Calculated properties

## Sc₄(SO₃)(SO₄)₅ [P1]
r2SCAN results
unit cell volume: 484.1 Å³
number of atoms in the cell: 33

## MgZnSc4O8 [F-43m]
rigid-ion Morse (force field) results
unit cell volume: 667.9 Å³
number of atoms in the cell: 56

## Ag₂InAlTe₄ [I4̄]
r2SCAN results
unit cell volume: 518.1 Å³
number of formula units Z: 2

## Hf₃Au [Pm3̄n]
PET-OMat-S (machine-learned potential) results
unit cell volume (Z = 2): 163.6 Å³

## CoFe [Pm3̄m]
PBEsol results
unit cell volume: 21.89 Å³
number of atoms in the cell: 2

## GeIrI [Pca21]
PBE results
unit cell volume: 258.8 Å³
number of formula units Z: 4

## Mg₃CoF₈ [C2/m]
PBEsol results
unit cell volume: 266.3 Å³
number of atoms in the cell: 24
volume per atom: 11.10 Å³

## Cd₃SnTe₄ [R3̄m]
PBEsol results
unit cell volume (hexagonal axes): 667.8 Å³
number of formula units Z: 3

## SrErMn₁₀ [Pmmm]
PBE results
unit cell volume (12 atoms): 187.1 Å³

## NaLiS₂ [P3m1]
r2SCAN results
unit cell volume: 155.3 Å³
number of atoms in the cell: 8

## spinel MgLu₂Se₄
AM05 results
unit cell volume: 1479 Å³
number of atoms in the cell: 56

## Rb₃AuC₄N₄ [R3c]
HSE06 results
unit cell volume (hexagonal axes): 1689 Å³
number of formula units Z: 6

## CdCr₂Se₄ spinel
RPBE results
unit cell volume (Z = 8): 1328 Å³

## NaMnAs [P4/nmm]
MACE-MPA-0 (machine-learned potential) results
unit cell volume: 117.0 Å³
number of formula units Z: 2
volume per atom: 19.50 Å³

## CaTiO₃ [R3̄]
r2SCAN results
unit cell volume (hexagonal axes, Z = 6): 363.0 Å³

## NaGaGeSe₂S₂ [C2]
PBEsol results
unit cell volume (Z = 2): 356.4 Å³

## KCd₂ [Imma]
r2SCAN results
unit cell volume: 373.1 Å³
number of formula units Z: 4

## Sc4SiGeTe2 [P2/m]
r2SCAN results
unit cell volume: 186.8 Å³
number of formula units Z: 1

## WCu [P1̄]
r2SCAN results
unit cell volume: 1110 Å³
number of formula units Z: 40

## Fr2CuCl5 [P4/mmm]
r2SCAN results
unit cell volume (Z = 1): 274.9 Å³

## LuVO₄ [Cmcm]
PBEsol results
unit cell volume (24 atoms): 341.0 Å³

## D019 WIr3 [P63/mmc]
optB86b-vdW results
unit cell volume (8 atoms): 116.8 Å³
volume per atom: 14.60 Å³

## LuLa3O [Pm-3m]
HSE06 results
unit cell volume (5 atoms): 138.7 Å³

## Mg₂CoNi₂Si [C2/m]
r2SCAN results
unit cell volume (12 atoms): 156.5 Å³